Computed values

With GGA-PBEsol, we obtain for orthorhombic V$_{4}$CuNi$_{3}$ in Fmm2, orthorhombic (ε$_{biax}$ = +1.5% in the (001) plane, all other strains zero) a density of states within about 0.2 eV of the Fermi level of 1.184 states/eV per atom, an energy relative to the unstrained cell of 7.585 meV/atom and a mean in-plane stress, positive in tension of 6.893 GPa.
Calculations on SnSi8C in R3m with DFT-LDA yield a density of states within about 0.2 eV of the Fermi level of 0.112 states/eV per atom.
Calculations on Mo4ZnInC2 in P-6m2 with SOGGA11 yield a density of states within about 0.2 eV of the Fermi level of 0.614 states/eV per atom.
With GGA-PBEsol, we obtain for cubic YSn$_{3}$ a density of states within about 0.2 eV of the Fermi level of 0.552 states/eV per atom, a mean Fermi velocity of 7.346 10⁵ m/s, a shear modulus (Hill average) of 20.23 GPa, a Young's modulus (Hill average) of 54.99 GPa, an elastic constant C11 of 78.60 GPa and an elastic constant C12 of 58.47 GPa.
Calculations on rhombohedral Rb$_{2}$KHg$_{3}$Bi$_{2}$ in R-3m, rhombohedral (fixed Rb$_{2}$KAu$_{3}$Bi$_{2}$ cell) with HSE yield a density of states within about 0.2 eV of the Fermi level of 0.567 states/eV per atom.
With HSE, we obtain for tetragonal TaNb$_{2}$Mo$_{5}$ in I4/mmm, tetragonal (ε$_{biax}$ = -1.5% in the (001) plane, all other strains zero) a density of states within about 0.2 eV of the Fermi level of 0.438 states/eV per atom, an energy relative to the unstrained cell of 14.47 meV/atom and a mean in-plane stress, positive in tension of -9.878 GPa.
Calculations on tetragonal silicon ditelluride (SiTe$_{2}$) in I4/mcm, tetragonal with BEEF-vdW yield a density of states within about 0.2 eV of the Fermi level of 0.334 states/eV per atom.
With DFT-LDA, we obtain for tetragonal Hf$_{2}$NbIn in P4/mmm, tetragonal a density of states within about 0.2 eV of the Fermi level of 0.923 states/eV per atom.
With r²SCAN, we obtain for orthorhombic MgSc$_{3}$S in Cmmm, orthorhombic a density of states within about 0.2 eV of the Fermi level of 0.626 states/eV per atom.
Calculations on tetragonal Mg$_{4}$Cu$_{3}$Ga in P4/mmm, tetragonal with HSE yield a density of states within about 0.2 eV of the Fermi level of 0.281 states/eV per atom.
With GGA-PBEsol, we obtain for TiMo2TaSi4 in Pmm2 (+3% uniaxial strain along [010], other dimensions held) a density of states within about 0.2 eV of the Fermi level of 0.456 states/eV per atom, an energy relative to the unstrained cell of 14.66 meV/atom and a uniaxial stress, positive in tension of 10.45 GPa.
Calculations on monoclinic Co$_{3}$PtAl$_{2}$ in Cm, monoclinic with optB88-vdW yield a density of states within about 0.2 eV of the Fermi level of 0.990 states/eV per atom, a spin polarisation near the Fermi level of -24.64 % and a largest spin moment on one atom of 0.890 μB.
Calculations on the (010) monoclinic In$_{2}$AlF$_{6}$ surface in C2/m, monoclinic (3.6 Å thick) with r²SCAN+D4 yield a density of states within about 0.2 eV of the Fermi level of 0.059 states/eV per atom.
With GGA-PBEsol, we obtain for hexagonal SrIrZn in P-6m2, hexagonal a density of states within about 0.2 eV of the Fermi level of 0.357 states/eV per atom, a mean Fermi velocity of 6.337 10⁵ m/s, a shear modulus (Hill average) of 30.40 GPa, a Young's modulus (Hill average) of 80.20 GPa, an elastic constant C11 of 150.3 GPa and an elastic constant C12 of 92.41 GPa.
Calculations on tetragonal Ba$_{2}$IrO$_{4}$ in I4/mmm, tetragonal (ε$_{biax}$ = +2% in the (001) plane, all other strains zero) with rSCAN yield a density of states within about 0.2 eV of the Fermi level of 0.578 states/eV per atom.
With rev-vdW-DF2, we obtain for LiYSn2 in I4/mmm a density of states within about 0.2 eV of the Fermi level of 0.363 states/eV per atom and a mean Fermi velocity of 6.075 10⁵ m/s.